{"compound": "TaW", "space_group": "Pm-3m", "method": "PBEsol + SOC", "root-mean-square Fermi velocity [×10⁶ m/s]": 0.69, "logarithmic moment ω_ln of the Eliashberg function [meV]": 15, "root-mean-square phonon energy ħω_2 weighted by electron–phonon coupling [meV]": 17, "λ⟨ω²⟩ [meV²]": 120, "phonon energy at 50% of the integrated e-ph coupling strength λ [meV]": 17, "ħω_max [meV]": 25}
{"compound": "Zr2N", "space_group": "P4_2/mnm", "method": "r2SCAN meta-GGA", "root-mean-square Fermi velocity [×10⁶ m/s]": 0.48, "logarithmic moment ω_ln of the Eliashberg function [meV]": 26, "root-mean-square phonon energy ħω_2 weighted by electron–phonon coupling [meV]": 35, "λ⟨ω²⟩ [meV²]": 500, "phonon energy at 50% of the integrated e-ph coupling strength λ [meV]": 24, "ħω_max [meV]": 67}
{"compound": "In2Te", "space_group": "P-3m1", "method": "r2SCAN meta-GGA", "root-mean-square Fermi velocity [×10⁶ m/s]": 0.91, "logarithmic moment ω_ln of the Eliashberg function [meV]": 7.1, "root-mean-square phonon energy ħω_2 weighted by electron–phonon coupling [meV]": 8.5, "λ⟨ω²⟩ [meV²]": 40, "phonon energy at 50% of the integrated e-ph coupling strength λ [meV]": 8.3, "ħω_max [meV]": 14}